Computed values

MgB [R-3m] was studied in r2SCAN meta-GGA, where its shear modulus equals 64.6 GPa, its Young's modulus E equals 158 GPa, its Poisson's ratio ν equals 0.22, its density ρ equals 2.31 g/cc, its bulk modulus equals 92.3 GPa and its universal elastic anisotropy index equals 4.0.
ordered Hf0.25Zr0.75Fe [P4/mmm] was studied in r2SCAN meta-GGA, where its C11 equals 264 GPa, its C12 equals 70.7 GPa, its C13 equals 61.1 GPa, its C33 equals 263 GPa, its C44 equals 43.3 GPa and its C66 equals 52.0 GPa.
Mobile holes (h⁺) in BaBiO2I [Cmcm] was studied in r2SCAN + SOC, where its Seebeck coefficient at room temperature and a carrier concentration of 1e+18 cm⁻³ equals 659 μV/K, its Seebeck coefficient at room temperature and a carrier concentration of 1e+19 cm⁻³ equals 461 μV/K, its Seebeck coefficient at room temperature and a carrier concentration of 1e+20 cm⁻³ equals 263 μV/K and its Seebeck coefficient at room temperature and a carrier concentration of 1e+21 cm⁻³ equals 72 μV/K.
Within MVS, Sr2Cu2O5 [Pbam] is found to have a D(E) averaged from about 0.4 eV below to about 0.4 eV above E_F of 0.631 states/eV per atom.
Within GGA-PBEsol, Sr2ZnPbTe4 [P2/m] is found to have a m_e* of 0.26 mₑ.
CrPt2In [P4/mmm] (+2.4% biaxial strain in the (001) plane) was studied in optB88-vdW, where its magnetic moment per atom equals 0.0 μB per atom.
Within r2SCAN+rVV10, CdGaCl5 [C2/c] is found to have a closest Ga–Cl contact distance of 2.18 angstrom and a closest Cd–Cl contact distance of 2.50 angstrom.
Within r2SCAN meta-GGA, a self-trapped electron in Rb2NaAl6F21 [C2] (remark: By its imaginary polar vibration the perfect crystal would distort at 0 K, and these numbers are for the undistorted form) is found to have a trapping energy E_trap of 0.14 eV, a depth of the level below the bottom of the conduction band of 5.17 eV and a lattice distortion energy of 5.03 eV.
MnNpCl5 [C2/c] was studied in r2SCAN+U, where its EFG V_zz (Mn) equals -1.05 ×10²¹ V/m², its EFG asymmetry parameter η at the Mn site equals 0.27, its Mn quadrupolar coupling magnitude equals 8.34 MHz and its maximum manganese nuclear quadrupole resonance (NQR) frequency equals 2.47 MHz.
La2Ir3NiP4 [P-4m2] was studied in MACE-MPA-0 (machine-learned potential), where its V/N equals 17 A^3/atom.
The (11-20) surface of CdGaSbTe [R3m] (4.4 Å film) was studied in r2SCAN+D3(BJ), where its E_vac − E_VBM equals 5.4 eV.
Within GGA-PBEsol, Sc3CuO6 [P-1] (+1.5% (010) biaxial strain) is found to have a strain energy of 4.971 meV/atom and a direction-averaged in-plane stress σ_ip (positive for tension) of 4.868 GPa.
Within DD-RSH-CAM, interstitial H in rhombohedral BaTiO3 [R3m] (remark: further charges may be stable) is found to have a (1+/0) defect level above the top of the valence band of 3.59 eV.
Cu2ZnSnS4 [P-42c] was studied in r2SCAN meta-GGA, where its maximum squared thickness-shear coupling factor equals 0.7 %, its maximum effective transverse piezoelectric coefficient e_31,f equals 0.20 C m⁻² and its highest piezoelectric harvester figure of merit equals 0.38 GPa.
Within a dielectric-dependent hybrid + SOC, a BiGa0.25Sc0.75O3/SrTiO3 heterostructure, strained to SrTiO3 (001) is found to have a valence band lineup (BiGa0.25Sc0.75O3 measured from SrTiO3) of 0.712 eV, a calculated band gap E_g of BiGa0.25Sc0.75O3 of 3.510 eV and a calculated band gap E_g of SrTiO3 of 3.447 eV.
NiNb2O6 [P321] was studied in r2SCAN+U and HSE06, where its maximum squared thickness-shear coupling factor equals 0.1 %, its maximum effective transverse piezoelectric coefficient e_31,f equals 0.98 C m⁻² and its highest piezoelectric harvester figure of merit equals 4.2 GPa.